Computed values

Ga2La2SrO7 in I4/mmm, tetragonal
functional: DFT (r2SCAN)
r2SCAN-calculated ε_inf: 4.30